First-principles data

Compound; Space group; Case; Theory; Remark; Calculated band gap [eV]; measured
orthorhombic Sm₃Si₂O₈Cl; Pnma, orthorhombic; -; r²SCAN; 4f levels left out; 5.00; -
La2Ni3Si2; C2/m; (100) surface, 9.5 Å film; HSE; -; 0.00; -
Zr2MnSi2; C2/m; -; vdW-DF3-opt1; -; 0.00; -
trigonal Ni₇TiO₁₆; P3̄m1, trigonal; -; r2SCAN+U+rVV10; -; 1.37; -
tetragonal CuNi₃Se₄; P4̄m2, tetragonal; -; r²SCAN; -; 0.00; -
trigonal SrMg₂H₆; P3̄1m, trigonal; -2.25% biaxial strain in the (11-20) plane, other dimensions held; optPBE-vdW; -; 3.15; -
La2MgNi4Si3; P-4m2; -; r²SCAN; -; 0.00; -
orthorhombic C₂H₇N₄NaO₂; Pnma, orthorhombic; -; HSE; -; 6.36; -
Li3GdP2; P-3m1; -; HSE; -; 0.75; -
orthorhombic Na₃NpO₄; Fmmm, orthorhombic; -; r²SCAN; -; 1.14; -
rhombohedral MgHg₄SSe₄; R3m, rhombohedral; -; vdW-DF2; -; 0.00; -
hexagonal InGaO3; P63/mmc; -; r2SCAN0; -; 4.60; InGaO3 (β-Ga2O3 type, C2/m): band gap = 3.3 eV (approximate)
α-BeH2; Ibam; -; r2SCANh; -; 6.72; -
monoclinic Cs₃Sr₂NpO₆; C2/m, monoclinic; -; r2SCAN+U; -; 1.78; -
cubic ScPdAuAl; F4̄3m, cubic; -; r²SCAN; -; 0.00; band gap = 0 eV (LiMgPdSn type, a metal, no gap)
orthorhombic Cd₃HgTe₄; Fmm2, orthorhombic; +1.5% uniaxial strain along [110], other dimensions held; HSE; -; 1.01; Cd0.75Hg0.25Te (alloy, F-43m): optical gap = 1.15 eV (film, electrodeposited as x = 0.72, annealed at 300 C with Hg loss, optical absorption)